Calculated properties

AlB3N4 [Imm2] / optB88-vdW / volume of the unit cell: 163.4 Å³ / number of formula units Z: 2
orthorhombic RuGa<sub>2</sub> [Fddd] / HSE06 / volume of the unit cell (24 atoms): 334.7 Å³ / volume per atom: 13.95 Å³
L10 AlMn / PBE / volume of the unit cell: 26.44 Å³ / number of formula units Z: 1
orthorhombic Y<sub>4</sub>RuSe<sub>3</sub> [Cmmm] / r²SCAN / volume of the unit cell (16 atoms): 391.2 Å³ / volume per atom: 24.45 Å³
rhombohedral SrZrO<sub>3</sub> [R-3] / PET-OMat-S (machine-learned potential) / volume of the unit cell (hexagonal axes): 459.1 Å³ / number of atoms in the cell: 30
monoclinic SrPtAuSb<sub>2</sub> [P2<sub>1</sub>/m] / r²SCAN / volume of the unit cell: 244.3 Å³ / number of atoms in the cell: 10
tetragonal CaIn<sub>2</sub>Se<sub>4</sub> [I422] / PBEsol / volume of the unit cell (Z = 2): 373.8 Å³
triclinic ZnCuSn<sub>2</sub>P<sub>3</sub>Sb [P1] / HSE06 / volume of the unit cell: 190.5 Å³ / number of atoms in the cell: 8 / volume per atom: 23.82 Å³
monoclinic NbAg<sub>3</sub>Au [Cm] / r2SCAN+SOC / volume of the unit cell: 172.5 Å³ / number of formula units Z: 2
rhombohedral Te [R-3] / LDA (remark: doubtful: it relaxed to a cell whose proportions differ from the given one's by over 8%) / volume of the unit cell (hexagonal axes): 578.6 Å³ / number of atoms in the cell: 18 / volume per atom: 32.15 Å³
tetragonal Ba<sub>2</sub>RhIrSi<sub>2</sub> [P-4m2] / r2SCAN+rVV10 / volume of the unit cell: 165.4 Å³ / number of formula units Z: 1 / volume per atom: 27.57 Å³
tetragonal Mn<sub>7</sub>Ga [I4/mmm] / PBEsol / volume of the unit cell: 174.3 Å³ / number of atoms in the cell: 16 / volume per atom: 10.90 Å³